Task: estimate the r2SCAN+rVV10 result for TaMoSe₄ (P6̄m2).
Answer: interband ε2 (0.5 eV) 2.7, interband ε2 (0.75 eV) 0.73, interband ε2 (1 eV) 0.65, interband ε2 (1.25 eV) 3.4, interband ε2 (1.5 eV) 5.1 and interband ε2 (2 eV) 5.5

Q: What does r2SCAN give for La₂CuZn₄Ga₃ (P4̄m2)?
A: The interband ε2 (3 eV) is 13 and the interband ε2 (5 eV) is 8.4.

Q: What does r2SCAN give for Sc₂TiNi₂ (P4/mbm)?
A: The interband ε2 (0.5 eV) is 55, the interband ε2 (0.75 eV) is 43, the interband ε2 (1 eV) is 37, the interband ε2 (1.25 eV) is 32, the interband ε2 (1.5 eV) is 26 and the interband ε2 (2 eV) is 19.

Task: estimate the r2SCAN result for Ba₂Ni₂Cu (Immm).
Answer: interband ε2 (3 eV) 12 and interband ε2 (5 eV) 4.7

Q: What does r2SCAN give for Sr₂Pt₄Al₃ (Cmce)?
A: The interband ε2 (0.5 eV) is 72, the interband ε2 (0.75 eV) is 61, the interband ε2 (1 eV) is 47, the interband ε2 (1.25 eV) is 28, the interband ε2 (1.5 eV) is 21 and the interband ε2 (2 eV) is 13.

Task: estimate the r2SCAN result for Sc₅ZrN₆ (C2/m).
Answer: interband ε2 (0.5 eV) 0.67, interband ε2 (0.75 eV) 0.20, interband ε2 (1 eV) 0.10, interband ε2 (1.25 eV) 0.05, interband ε2 (1.5 eV) 0.03 and interband ε2 (2 eV) 0.02

Task: estimate the r2SCAN result for Mg₂Pd₉Sn (I4mm).
Answer: interband ε2 (0.5 eV) 85, interband ε2 (0.75 eV) 60, interband ε2 (1 eV) 54, interband ε2 (1.25 eV) 38, interband ε2 (1.5 eV) 29 and interband ε2 (2 eV) 18

Q: What does r2SCAN give for TiNi₄Zn₃ (Pmma)?
A: The interband ε2 (0.5 eV) is 63, the interband ε2 (0.75 eV) is 68, the interband ε2 (1 eV) is 40, the interband ε2 (1.25 eV) is 27, the interband ε2 (1.5 eV) is 24 and the interband ε2 (2 eV) is 24.

Q: What does r2SCAN+rVV10 give for Zr2PI2 (P-3m1)?
A: The interband ε2 (0.5 eV) is 5.1, the interband ε2 (0.75 eV) is 8.0, the interband ε2 (1 eV) is 6.7, the interband ε2 (1.25 eV) is 5.2, the interband ε2 (1.5 eV) is 4.7 and the interband ε2 (2 eV) is 4.2.

Task: estimate the r2SCAN result for MgHfPt₂Al₂ (P3̄m1).
Answer: interband ε2 (3 eV) 11 and interband ε2 (5 eV) 8.7

Task: estimate the r2SCAN result for Ta₂Ni₉Ga (P4/mmm).
Answer: interband ε2 (3 eV) 23 and interband ε2 (5 eV) 7.8

Q: What does r2SCAN+rVV10 give for BaIrBi₃ (Pmn2₁)?
A: The interband ε2 (3 eV) is 15 and the interband ε2 (5 eV) is 7.9.

Task: estimate the r2SCAN result for La2Ni7Al3 (P2/m).
Answer: interband ε2 (3 eV) 10 and interband ε2 (5 eV) 7.8

Task: estimate the r2SCAN result for Ti₂FeAu (P4/mmm).
Answer: interband ε2 (0.5 eV) 59, interband ε2 (0.75 eV) 50, interband ε2 (1 eV) 36, interband ε2 (1.25 eV) 24, interband ε2 (1.5 eV) 18 and interband ε2 (2 eV) 16

Task: estimate the r2SCAN+rVV10 result for K3Ga2As2 (Immm).
Answer: interband ε2 (0.5 eV) 0.00, interband ε2 (0.75 eV) 0.01, interband ε2 (1 eV) 0.34, interband ε2 (1.25 eV) 1.8, interband ε2 (1.5 eV) 4.3 and interband ε2 (2 eV) 4.0

Task: estimate the r2SCAN result for W₅Mo₇ (P2/m).
Answer: interband ε2 (0.5 eV) 19, interband ε2 (0.75 eV) 24, interband ε2 (1 eV) 21, interband ε2 (1.25 eV) 18, interband ε2 (1.5 eV) 21 and interband ε2 (2 eV) 29

Q: What does r2SCAN give for SrLaIn2 (P21/m)?
A: The interband ε2 (0.5 eV) is 35, the interband ε2 (0.75 eV) is 29, the interband ε2 (1 eV) is 22, the interband ε2 (1.25 eV) is 21, the interband ε2 (1.5 eV) is 20 and the interband ε2 (2 eV) is 17.

Task: estimate the r2SCAN result for LaMg₆Zn₄ (P6̄m2).
Answer: interband ε2 (0.5 eV) 68, interband ε2 (0.75 eV) 68, interband ε2 (1 eV) 51, interband ε2 (1.25 eV) 40, interband ε2 (1.5 eV) 35 and interband ε2 (2 eV) 22

Q: What does r2SCAN give for Nb₄GaAlC₂ (P6̄m2)?
A: The interband ε2 (3 eV) is 23 and the interband ε2 (5 eV) is 13.

Task: estimate the r2SCAN result for YRh (Cmcm).
Answer: interband ε2 (3 eV) 14 and interband ε2 (5 eV) 5.6

Q: What does r2SCAN give for TiMo (Cmmm)?
A: The interband ε2 (0.5 eV) is 50, the interband ε2 (0.75 eV) is 61, the interband ε2 (1 eV) is 44, the interband ε2 (1.25 eV) is 34, the interband ε2 (1.5 eV) is 27 and the interband ε2 (2 eV) is 26.

Task: estimate the r2SCAN result for La₄Pd₁₂P (I4mm).
Answer: interband ε2 (3 eV) 16 and interband ε2 (5 eV) 10

Task: estimate the r2SCAN result for CaMg6Si2 (P4/mmm).
Answer: interband ε2 (0.5 eV) 47, interband ε2 (0.75 eV) 31, interband ε2 (1 eV) 30, interband ε2 (1.25 eV) 30, interband ε2 (1.5 eV) 26 and interband ε2 (2 eV) 30

Task: estimate the r2SCAN result for Ba₂Au₄ZnIn₃ (P4̄m2).
Answer: interband ε2 (3 eV) 5.9 and interband ε2 (5 eV) 6.2

Task: estimate the r2SCAN result for Sr₂Ag₃Sn₂ (C2/m).
Answer: interband ε2 (0.5 eV) 32, interband ε2 (0.75 eV) 19, interband ε2 (1 eV) 22, interband ε2 (1.25 eV) 27, interband ε2 (1.5 eV) 25 and interband ε2 (2 eV) 17

Task: estimate the r2SCAN result for La₅Ir₂AuIn₂ (P4/mbm).
Answer: interband ε2 (0.5 eV) 91, interband ε2 (0.75 eV) 51, interband ε2 (1 eV) 40, interband ε2 (1.25 eV) 28, interband ε2 (1.5 eV) 26 and interband ε2 (2 eV) 16

Task: estimate the r2SCAN result for Hf₃Rh₂Zn₃ (P6̄2m).
Answer: interband ε2 (0.5 eV) 90, interband ε2 (0.75 eV) 77, interband ε2 (1 eV) 49, interband ε2 (1.25 eV) 45, interband ε2 (1.5 eV) 26 and interband ε2 (2 eV) 15

Q: What does r2SCAN+U give for Sr₂MnCrO₆ (Fm3̄m)?
A: The interband ε2 (3 eV) is 6.3 and the interband ε2 (5 eV) is 4.9.

Task: estimate the r2SCAN result for Ba₃Al₂Sn₃ (Cmcm).
Answer: interband ε2 (0.5 eV) 22, interband ε2 (0.75 eV) 17, interband ε2 (1 eV) 15, interband ε2 (1.25 eV) 15, interband ε2 (1.5 eV) 15 and interband ε2 (2 eV) 19

Task: estimate the r2SCAN result for LaRh₅ (Imma).
Answer: interband ε2 (3 eV) 15 and interband ε2 (5 eV) 7.9

Task: estimate the r2SCAN result for CrFe2Ni (I4/mmm).
Answer: interband ε2 (0.5 eV) 14, interband ε2 (0.75 eV) 11, interband ε2 (1 eV) 20, interband ε2 (1.25 eV) 30, interband ε2 (1.5 eV) 38 and interband ε2 (2 eV) 33

Q: What does r2SCAN give for CuAg₆Zn₅ (Immm)?
A: The interband ε2 (3 eV) is 8.2 and the interband ε2 (5 eV) is 3.7.